With DFT-r2SCAN, we obtain for Ti2CO [P4/nmm] a volume of the conventional unit cell of 80.16 Å³ and a number of atoms in the cell of 8.